Computed values

Compound  Space group  System  Theory  Remark  Result
cadmium(II) telluride  -  In_Cd–Hᵢ complex  HSE  -  complex binding energy (energy cost of separating the pair) for p-type limit, EF = Ev -0.38 eV; complex binding energy (energy cost of separating the pair) for EF = Ev + Eg/2 -0.38 eV; complex binding energy (energy cost of separating the pair) for n-type limit, EF = Ec 0.78 eV; complex binding energy (energy cost of separating the pair) for neutral pair from neutral constituents 1.13 eV
zinc-blende boron monoarsenide  -  As_B–Hᵢ complex  HSE  -  complex binding energy (energy cost of separating the pair) for p-type limit, EF = Ev 0.27 eV; complex binding energy (energy cost of separating the pair) for EF = Ev + Eg/2 1.73 eV; complex binding energy (energy cost of separating the pair) for n-type limit, EF = Ec 0.74 eV; complex binding energy (energy cost of separating the pair) for neutral pair from neutral constituents 1.45 eV
m-zirconium(IV) oxide  -  Ga_Zr–Mg_Zr complex  HSE  the host may rearrange around Ga_Zr–Mg_Zr(0)  complex binding energy (energy cost of separating the pair) for neutral pair from neutral constituents 1.04 eV
aluminium nitride  -  Ge_Al–Sc_Al complex  r²SCAN  -  complex binding energy (energy cost of separating the pair) for (Ge_Al-Sc_Al)[+] formed from Ge_Al[+] + Sc_Al[0] 0.01 eV; complex binding energy (energy cost of separating the pair) for (Ge_Al-Sc_Al)[-] formed from Ge_Al[-] + Sc_Al[0] 0.32 eV
elemental silicon  -  Au_Si–Hᵢ complex  r²SCAN  -  complex binding energy (energy cost of separating the pair) for (Au_Si-Hᵢ)[+] formed from Au_Si[0] + Hᵢ[+] 0.80 eV; complex binding energy (energy cost of separating the pair) for (Au_Si-Hᵢ)[0] formed from Au_Si[-] + Hᵢ[+] 1.25 eV; complex binding energy (energy cost of separating the pair) for (Au_Si-Hᵢ)[-] formed from Au_Si[0] + Hᵢ[-] 1.40 eV; complex binding energy (energy cost of separating the pair) for (Au_Si-Hᵢ)[2-] formed from Au_Si[-] + Hᵢ[-] 1.11 eV
hafnium zirconate  Pc  La_Hf–Sr_Hf complex, atomically ordered alloy  PBE0  the host may rearrange around La_Hf–Sr_Hf(+1); the host may rearrange around Sr_Hf(+1)  complex binding energy (energy cost of separating the pair) for (La_Hf-Sr_Hf)[+] formed from La_Hf[0] + Sr_Hf[+] 0.18 eV
wurtzite ZnO  P63mc  Sn on Zn's site next to Sn on Zn's site  HSE  -  complex binding energy (energy cost of separating the pair) for (Sn_Zn-Sn_Zn)[2+] formed from Sn_Zn[+] + Sn_Zn[+] 0.14 eV
rutile tin(IV) oxide  -  Ga_Sn–Ta_Sn complex  HSE  -  complex binding energy (energy cost of separating the pair) for p-type limit, EF = Ev -0.16 eV; complex binding energy (energy cost of separating the pair) for EF = Ev + Eg/2 0.55 eV; complex binding energy (energy cost of separating the pair) for n-type limit, EF = Ec 0.55 eV; complex binding energy (energy cost of separating the pair) for neutral pair from neutral constituents 2.70 eV
zinc-blende AlAs  F-43m  Be on Al's site next to interstitial H  HSE  -  complex binding energy (energy cost of separating the pair) for p-type limit, EF = Ev 0.95 eV; complex binding energy (energy cost of separating the pair) for EF = Ev + Eg/2 0.94 eV; complex binding energy (energy cost of separating the pair) for neutral pair from neutral constituents 2.55 eV
gallium mononitride  -  Al_Ga–Beᵢ complex  r²SCAN  -  complex binding energy (energy cost of separating the pair) for (Al_Ga-Beᵢ)[2+] formed from Al_Ga[0] + Beᵢ[2+] -0.01 eV
α-quartz silicon(IV) oxide  P3₂21  Mg_Si–Fᵢ complex  HSE  Mg_Si–F_i(0) can rearrange into a lower defect; Mg_Si–F_i can rearrange into a lower defect; the host may rearrange around Mg_Si(0); F_i can rearrange into a lower defect  complex binding energy (energy cost of separating the pair) for neutral pair from neutral constituents 1.47 eV
hafnon (hafnium(IV) silicate)  -  Ti_Hf–Hᵢ complex  HSE  -  complex binding energy (energy cost of separating the pair) for p-type limit, EF = Ev 0.15 eV; complex binding energy (energy cost of separating the pair) for EF = Ev + Eg/2 0.54 eV; complex binding energy (energy cost of separating the pair) for n-type limit, EF = Ec -0.46 eV; complex binding energy (energy cost of separating the pair) for neutral pair from neutral constituents 3.02 eV